Computed values

According to r²SCAN+rVV10, AlBN2 [Pc] has a conventional cell volume (8 atoms) of 71.41 Å³ and a volume per atom of 8.927 Å³.
According to r2SCAN, Na2BaSiS4 [I-42m] has a conventional cell volume (16 atoms) of 393.9 Å³ and a volume per atom of 24.62 Å³.
At the PBEsol level, Mg2Sb [I4/mmm] shows a conventional cell volume (12 atoms) of 278.1 Å³.
At the PET-OMat-S (machine-learned potential) level, PNO [I212121] shows a conventional cell volume of 155.6 Å³ and a number of formula units Z of 4.
At the r²SCAN+rVV10 level, KGe3AsP2 [Pnma] shows a conventional cell volume (Z = 4) of 677.3 Å³ and a volume per atom of 24.19 Å³.
According to PBE, ZrHfC [R3m] has a conventional cell volume (hexagonal axes, 9 atoms) of 151.7 Å³ and a volume per atom of 16.85 Å³.
According to HSE12, Au5Ge [P-1] has a conventional cell volume (6 atoms) of 106.0 Å³ and a volume per atom of 17.66 Å³.
At the r²SCAN+rVV10 level, CeAgCl6 [C2/m] shows a conventional cell volume (Z = 2) of 454.4 Å³.
At the PBE level, InH2F [P4/mmm] shows a conventional cell volume (4 atoms) of 62.62 Å³.
At the r²SCAN+rVV10 level, Ta6W [R-3] shows a conventional cell volume (hexagonal axes) of 367.9 Å³ and a number of atoms in the cell of 21.
At the SCAN level, RuNi2Sn [Fm-3m] shows a conventional cell volume (Z = 4) of 212.0 Å³.
According to HSE06, Ta3NbAs4O4 [P1] has a conventional cell volume (12 atoms) of 184.7 Å³.